First-principles data

crystal; space group; system; functional; result
hexagonal BaVSe₃(101̄0) surface; P6₃/mmc, #194; outermost layer BaSe, subsurface 2 Se; r²SCAN; "displacement of surface selenium atoms away from the middle of the slab 0.02 Å; displacement of surface barium atoms away from the middle of the slab -0.38 Å"
columbite-type nickel niobate(100) surface; -; outermost layer O, subsurface Nb; r²SCAN+U; displacement of surface oxygen atoms away from the middle of the slab 0.03 Å
Ba2PdAs2; C2/m; (001) surface, ending in Ba over As and Pd; r²SCAN+rVV10; displacement of surface barium atoms away from the middle of the slab -0.06 Å
Ru2PdGa3; Cmmm; (001) surface, ending in half a plane of Ga over Ru2Pd; r²SCAN; displacement of surface gallium atoms away from the middle of the slab -0.24 Å
FeB-type EuCu(001) surface; -; outermost layer Eu, subsurface Cu; r²SCAN; displacement of surface europium atoms away from the middle of the slab 0.07 Å
AgGeSeS₂(001) surface; C2/m, #12; outermost layer S, subsurface Ge; r²SCAN+rVV10; displacement of surface sulfur atoms away from the middle of the slab -0.01 Å
In₅As₃S₃(110) surface; Pmm2, #25; outermost layer half a layer of In, subsurface S; r²SCAN+rVV10; displacement of surface indium atoms away from the middle of the slab -0.71 Å
C₄H₈Cl₂NpO₃(110) surface; C2/c, #15; outermost layer H (out of HC), subsurface H, C, half a layer of H, half a layer of C, half a layer of H, C, O, C (out of HC) and O; r²SCAN+rVV10; displacement of surface hydrogen atoms away from the middle of the slab -0.10 Å
PdSO4; C2/c; (001) surface, ending in half a plane of Pd over O; r²SCAN; displacement of surface palladium atoms away from the middle of the slab -1.41 Å
Cs₂HfI₆ (cesium hafnium iodide); Fm3̄m, #225; (331) surface plane, outermost layer 2 I (out of CsI₃), subsurface CsI (out of CsI₃) and Hf; r²SCAN+rVV10; displacement of surface iodine atoms away from the middle of the slab -0.02 Å
α-AgF2; Pbca; (100) surface, ending in half a plane of Ag over F; r²SCAN; displacement of surface silver atoms away from the middle of the slab -0.92 Å
AlPO₄·2H₂O(010) surface; P2₁/c, #14; outermost layer H, subsurface O and OH; r²SCAN; displacement of surface hydrogen atoms away from the middle of the slab 0.15 Å
Ag₃PSe₄(010) surface; Pmn2₁, #31; outermost layer 2 Se, subsurface 2 Ag; r²SCAN; displacement of surface selenium atoms away from the middle of the slab 0.05 Å
Ba2CrO4; P21/c; (001) surface, ending in Ba over O, pattern: 1 of 2 that end so; r²SCAN+U; displacement of surface barium atoms away from the middle of the slab -0.17 Å
NaAgF₄(001) surface; I4/mcm, #140; outermost layer half a layer of Ag, subsurface 2 F; r²SCAN; displacement of surface silver atoms away from the middle of the slab -1.09 Å
NdAg₂Ge₂(103) surface; I4/mmm, #139; outermost layer Ag, subsurface Ge; r²SCAN; displacement of surface silver atoms away from the middle of the slab -0.31 Å
Li6Nb2O7; P-1; (212) surface, ending in Li over LiNbO; r²SCAN; displacement of surface lithium atoms away from the middle of the slab 0.13 Å
Eu(ClO4)3; P63/m; (10-10) surface, ending in half a plane of O over half a plane of O and Cl; r²SCAN; displacement of surface oxygen atoms away from the middle of the slab 0.06 Å
Sr(XeF₂)₃(PF₆)₂(001) surface; C2/m, #12; outermost layer F, subsurface F (out of Xe₂F), F₂P, F, F, 2 F, 2 Xe (out of Xe₂F), 2 F, Sr and 2 F; r²SCAN+rVV10; displacement of surface fluorine atoms away from the middle of the slab -0.05 Å
LiYSiO₄(001) surface; P2₁/c, #14; outermost layer half a layer of O, subsurface O; r²SCAN; displacement of surface oxygen atoms away from the middle of the slab -0.19 Å
Sc₃S₂(0001) surface; R3̄m, #166; outermost layer Sc, subsurface S, Sc and S; r²SCAN; displacement of surface scandium atoms away from the middle of the slab -0.08 Å
Fe2GeO4; I41/a; (001) surface, ending in half a plane of Fe2O4 over Ge, Fe2O4 and Ge; r²SCAN+U; "displacement of surface oxygen atoms away from the middle of the slab 0.10 Å; displacement of surface iron atoms away from the middle of the slab -0.32 Å"
CaBi₃O₆(101̄0) surface; R3̄, #148; outermost layer Bi, subsurface BiO, O, half a layer of O, half a layer of O and O; r²SCAN; displacement of surface bismuth atoms away from the middle of the slab -0.41 Å
LaYCuSi3; Fmmm; (010) surface, ending in half a plane of LaY over CuSi3; r²SCAN; "displacement of surface lanthanum atoms away from the middle of the slab -0.12 Å; displacement of surface yttrium atoms away from the middle of the slab -0.41 Å"